Calculations on Tl3VO4 (Imm2) with r2SCAN (remark: signs depend on the cell's orientation) yield an ions' part of the Pockels coefficient (r23) of 2.17 pm/V, an ions' part of the Pockels coefficient (r42) of -0.78 pm/V, an ions' part of the Pockels coefficient (r33) of -1.13 pm/V, an ions' part of the Pockels coefficient (r13) of 0.67 pm/V and an ions' part of the Pockels coefficient (r51) of -0.96 pm/V. Calculations on NaCaIrH₆ (F4̄3m, no. 216) with r2SCAN (remark: signs depend on the cell's orientation) yield an ions' part of the Pockels coefficient (r41) of 1.93 pm/V. With r2SCAN and r2SCAN+rVV10, we obtain for zinc-blende cadmium(II) telluride (F4̄3m, no. 216) (remark: signs depend on the cell's orientation) an ions' part of the Pockels coefficient (r41) of -0.68 pm/V. Calculations on Na₂MgSiO₄ (Pc, no. 7) with r2SCAN (remark: signs depend on the cell's orientation) yield an ions' part of the Pockels coefficient (r11) of -0.99 pm/V, an ions' part of the Pockels coefficient (r31) of 0.74 pm/V, an ions' part of the Pockels coefficient (r53) of 0.49 pm/V, an ions' part of the Pockels coefficient (r62) of 0.46 pm/V, an ions' part of the Pockels coefficient (r21) of 0.40 pm/V and an ions' part of the Pockels coefficient (r23) of 0.03 pm/V. With r2SCAN and r2SCAN+rVV10, we obtain for Mg₅Te₄Se (P3m1, no. 156) (remark: signs depend on the cell's orientation) an ions' part of the Pockels coefficient (r13) of 0.21 pm/V, an ions' part of the Pockels coefficient (r51) of 0.27 pm/V, an ions' part of the Pockels coefficient (r33) of -1.38 pm/V and an ions' part of the Pockels coefficient (r22) of 0.02 pm/V. Calculations on LaMoO₄Br (Pc, no. 7) with r2SCAN (remark: signs depend on the cell's orientation) yield an ions' part of the Pockels coefficient (r42) of 2.21 pm/V, an ions' part of the Pockels coefficient (r33) of 1.68 pm/V, an ions' part of the Pockels coefficient (r23) of 0.49 pm/V, an ions' part of the Pockels coefficient (r13) of -0.57 pm/V, an ions' part of the Pockels coefficient (r62) of -0.05 pm/V and an ions' part of the Pockels coefficient (r21) of -0.04 pm/V.